Simulation summary

Formula; Symmetry; Case; Theory; Result
Cs5Nb2S4Cl9; Immm; Cl vacancy, site 8l at 0 0.25 0.13; HSE06 hybrid DFT; "transition level above valence band (+1/0) 0.98 eV; transition level below conduction band (+1/0) 1.71 eV; transition level above valence band (0/-1) 1.65 eV; transition level below conduction band (0/-1) 1.04 eV"
V₃O₇; P1; -; r²SCAN+U+rVV10; "mean Bader charge (V) 2.22 e; mean Bader charge (O) -0.95 e"